1. Pd₆NbSb (space group P4/mmm): DFT-r2SCAN occupation n_5p per Sb atom 3.3, barycentre of the filled part of the Sb 5p band referenced to the Fermi energy -4.35 eV
2. AlAuNb (space group P6̄m2): DFT-r2SCAN occupation n_4d per Nb atom 4.4, barycentre of the filled part of the Nb 4d band referenced to the Fermi energy -2.32 eV, occupation n_5d per Au atom 9.5, barycentre of the filled part of the Au 5d band referenced to the Fermi energy -5.77 eV, occupation n_3p per Al atom 2.4, barycentre of the filled part of the Al 3p band referenced to the Fermi energy -3.53 eV
3. K₃LaB₂O₆ (space group Pnnm): DFT-r2SCAN occupation n_3p per K atom 6.0, K 3p-band center vs. VBM (occupied states) -12.61 eV, occupation n_5d per La atom 1.2, La 5d-band center vs. VBM (occupied states) -3.11 eV, occupation n_4f per La atom 0.2, La 4f-band center vs. VBM (occupied states) -2.10 eV
4. TiWC2 (space group R-3m): DFT-r2SCAN occupation n_3d per Ti atom 2.7, barycentre of the filled part of the Ti 3d band referenced to the Fermi energy -4.17 eV, occupation n_5d per W atom 4.6, occupation n_2p per C atom 3.4, barycentre of the filled part of the C 2p band referenced to the Fermi energy -4.80 eV
5. Os₂NiBa₃O₉ (space group P3̄m1): r2SCAN+U occupation n_5p per Ba atom 5.9, Ba 5p-band center vs. VBM (occupied states) -11.59 eV, occupation n_3d per Ni atom 8.1, Ni 3d-band center vs. VBM (occupied states) -4.39 eV, occupation n_5d per Os atom 5.4, Os 5d-band center vs. VBM (occupied states) -4.52 eV
6. Heusler Pd2ZrAl (space group Fm-3m): DFT-r2SCAN occupation n_4d per Pd atom 9.2, barycentre of the filled part of the Pd 4d band referenced to the Fermi energy -3.80 eV, occupation n_4d per Zr atom 2.9, barycentre of the filled part of the Zr 4d band referenced to the Fermi energy -2.95 eV, occupation n_3p per Al atom 2.4, barycentre of the filled part of the Al 3p band referenced to the Fermi energy -3.11 eV
7. Y11Mg9Pd4 (space group Cmmm): DFT-r2SCAN occupation n_4d per Y atom 2.3, barycentre of the filled part of the Y 4d band referenced to the Fermi energy -1.43 eV, occupation n_4d per Pd atom 9.3, barycentre of the filled part of the Pd 4d band referenced to the Fermi energy -3.55 eV
8. GaPd₆Fe₂ (space group Fmmm): DFT-r2SCAN occupation n_3d per Fe atom 6.4, barycentre of the filled part of the Fe 3d band referenced to the Fermi energy -3.95 eV, occupation n_4d per Pd atom 9.3, barycentre of the filled part of the Pd 4d band referenced to the Fermi energy -3.10 eV, occupation n_4s per Ga atom 1.2, barycentre of the filled part of the Ga 4s band referenced to the Fermi energy -7.42 eV
9. yttrium pyrogermanate (Y₂Ge₂O₇) (space group P4₃2₁2): DFT-r2SCAN occupation n_4d per Y atom 1.1, Y 4d-band center vs. VBM (occupied states) -2.27 eV, occupation n_4s per Ge atom 0.5, Ge 4s-band center vs. VBM (occupied states) -6.52 eV, occupation n_4p per Ge atom 1.0, Ge 4p-band center vs. VBM (occupied states) -3.46 eV
10. γ-yttrium trihydride (space group P3̄c1): DFT-r2SCAN occupation n_4d per Y atom 1.9, Y 4d-band center vs. VBM (occupied states) -3.72 eV, occupation n_1s per H atom 1.2, H 1s-band center vs. VBM (occupied states) -4.02 eV
11. CaCrO4 (space group Cmcm): DFT-r2SCAN occupation n_3d per Cr atom 3.9, Cr 3d-band center vs. VBM (occupied states) -3.55 eV, occupation n_2p per O atom 4.8, O 2p-band center vs. VBM (occupied states) -1.94 eV
12. Y6Rh5Pt (space group Cmmm): DFT-r2SCAN occupation n_4d per Y atom 2.0, barycentre of the filled part of the Y 4d band referenced to the Fermi energy -2.64 eV, occupation n_4d per Rh atom 8.4, barycentre of the filled part of the Rh 4d band referenced to the Fermi energy -2.45 eV, occupation n_5d per Pt atom 9.0, barycentre of the filled part of the Pt 5d band referenced to the Fermi energy -3.73 eV